Task: estimate the DFT-PBEsol result for Ba2HFCl2 (No. 115).
Answer: lowest Γ-point phonon frequency excluding acoustic modes (imaginary reported as negative) 81.83 cm⁻¹, average high-frequency dielectric constant 3.445, orientationally averaged refractive index in the long-wavelength limit 1.856 and optical birefringence (extraordinary minus ordinary) -0.003

Task: estimate the DFT-HSE06 result for scheelite-type WCaO4.
Answer: lowest Γ-point phonon frequency excluding acoustic modes (imaginary reported as negative) 84.82 cm⁻¹

Task: estimate the DFT-r2SCAN result for GaPtRh (No. 62).
Answer: D(EF) 0.51 per eV per atom

Task: estimate the r2SCAN+rVV10 result for a-Si0.72Al0.28OxNy (N/(N+O) = 0.37) (remark: a learned potential made the glass; this method failed its lab check; its conductivities tend to be low).
Answer: Allen-Feldman thermal conductivity at room temperature 1.14 W m⁻¹ K⁻¹ and thermal diffusivity (300 K) 0.569 mm²/s

Q: What does r2SCAN shifted to the HSE06 gap + SOC give for Pb4SeBr6 (No. 44)?
A: The calculated E_onset − Eg is 0.09 eV, the energy at which direct absorption first reaches 10 per micrometre is 2.87 eV, the α_direct at λ = 589 nm is 0.00 per μm and the theoretical maximum power conversion efficiency of a 0.5 μm thick solar cell from direct absorption is 15.1 %.

Task: estimate the DFT-r2SCAN result for Mn4Co3Pt (Pmmm).
Answer: real part of the dielectric function at 633 nm 9.0 and imaginary part of the dielectric constant at a wavelength of 633 nm 15

Task: estimate the r2SCAN+U result for CsPuCl5 (Immm).
Answer: hull distance 41 meV/atom and density ρ 3.80 g/cm3

Q: What does DFT-r2SCAN give for LaRu2As2 (I4/mmm)?
A: The reflection dip wavelength λ_dip is 620 nm and the reflectivity at the dip is 44 %.

Task: estimate the MACE-MPA-0 (machine-learned potential) result for Al3NiPtRh (No. 156).
Answer: lowest Γ-point phonon frequency excluding acoustic modes (imaginary reported as negative) 90.28 cm⁻¹

Task: estimate the DFT-r2SCAN result for an isolated Ta impurity in TbLiGe (No. 189) (remark: it replaces Li; 4f moments left out).
Answer: dissolution enthalpy under solute-saturated conditions 1.46 eV, ΔV 4.9 Å³ per solute atom and μ_solute 0.9 μB

Task: estimate the r2SCAN+rVV10 result for TaNi2Te2S (P21/m).
Answer: D(EF) 0.51 per eV per atom

Task: estimate the r2SCAN+rVV10 result for Ca2HgUS6 (R3).
Answer: distance between the nearest mercury and sulfur atoms 2.48 Å, distance between the nearest uranium and sulfur atoms 2.49 Å and distance between the nearest calcium and sulfur atoms 2.77 Å

Task: estimate the r2SCAN + SOC result for ordered W0.5Mo0.5Se2 (No. 35).
Answer: valence-band spin splitting 0.00 meV and conduction band spin-splitting energy 20 meV

Task: estimate the DFT-r2SCAN result for SnAg2AsS4 (No. 1).
Answer: enthalpy of formation -0.2 eV atom⁻¹

Q: What does DFT-r2SCAN give for MgMoB4 (P6/mmm)?
A: The interband part of Im ε(ω) at a photon energy of 0.5 eV is 29, the interband part of Im ε(ω) at a photon energy of 0.75 eV is 41, the interband part of Im ε(ω) at a photon energy of 1 eV is 42, the interband part of Im ε(ω) at a photon energy of 1.25 eV is 34, the interband part of Im ε(ω) at a photon energy of 1.5 eV is 24 and the interband part of Im ε(ω) at a photon energy of 2 eV is 14.

Task: estimate the r2SCAN+U result for RhCuKF6 (No. 74).
Answer: atomic volume 15 Å³/atom

Q: What does DFT-HSE06 give for SnAuSc (No. 186)?
A: The calculated electronic band gap is 0.0 eV.

Q: What does DFT-r2SCAN give for Ti2Hf3GeO12 (No. 88)?
A: The static relative permittivity is 28.

Q: What does r2SCAN+rVV10 give for C9H15NO4 (P-1)?
A: The energy separation between the two highest valence bands is 0.02 eV.

Q: What does r2SCAN+U give for WYbBa2O6 (No. 2)?
A: The enthalpy of formation is -3.1 eV atom⁻¹.

Task: estimate the r2SCAN+rVV10 result for EuBrCl2 (No. 6).
Answer: magnetic moment 1.5 μB/atom

Q: What does DFT-r2SCAN give for Cu3KF8 (No. 12)?
A: The magnetic moment is 0.0 μB/atom.

Q: What does r2SCAN+U give for CeI2Br (P21/m)?
A: The enthalpy of formation is -1.9 eV atom⁻¹.

Q: What does DFT-r2SCAN give for Sc2TiCo3 (Cmmm)?
A: The mean Sc Bader volume is 10.5 Å3, the mean Ti Bader volume is 10.5 Å3 and the mean Co Bader volume is 18.9 Å3.